r²SCAN+rVV10 gives In5KSe8 [No. 12] an E_form of -0.8 eV/atom. PET-MAD-S 1.6 (machine-learned potential) gives cadmium gallium telluride [No. 111] an E_form of -0.5 eV/atom. r²SCAN predicts that Mn4Li4CN2S [No. 30] has an E_form of -0.6 eV/atom. GGA-PBEsol predicts that Ru2YGeSi [No. 107] has an E_form of -0.8 eV/atom. r²SCAN gives Zn4NiCe [No. 187] an E_form of -0.3 eV/atom. r²SCAN predicts that a random solid solution of HfO1.958Se0.042 [No. 14] has an E_form of -3.7 eV/atom. r²SCAN+rVV10 predicts that C15H9NO2 [No. 2] has an E_form of 0.0 eV/atom. HSE predicts that SnPO5H [No. 2] has an E_form of -1.9 eV/atom. r²SCAN+rVV10 gives BiK4F [No. 63] an E_form of -1.3 eV/atom. r²SCAN+rVV10 predicts that Cs2SnSb2S6 [P-3] has an E_form of -0.8 eV/atom. SevenNet-0 (machine-learned potential) gives Zr3Co4Ge4 [Immm] an E_form of -0.7 eV/atom. optB88-vdW gives Sn2PbSSe2 [No. 164] an E_form of -0.7 eV/atom.